Q: What does DFT-LDA give for Al₄As₂NSb (I4̄) (remark: doubtful: the gap is so narrow that the bands may be crossed or inverted)?
A: The theoretical band gap is 0.09 eV.

Task: estimate the SevenNet-l3i5 (machine-learned potential) result for Bi₂CsNbSe₆ (C2/m) (remark: doubtful: it relaxed to a cell whose proportions differ from the given one's by over 8%).
Answer: lowest optical phonon at the zone centre (negative if imaginary) 22.39 cm⁻¹

Q: What does AM05 give for Zr2GeTiO8 (I-4)?
A: The volume is 10.5 Å³/atom.

Task: estimate the r2SCAN meta-GGA result for K2HfTiO5 (Cmc21).
Answer: field gradient Vzz (Hf) 20.3 ×10²¹ V/m², field gradient's asymmetry (Hf) 0.89, quadrupole coupling size (Hf) 1651 MHz, highest NQR line (Hf) 324 MHz, field gradient Vzz (Ti) -2.89 ×10²¹ V/m² and field gradient's asymmetry (Ti) 0.71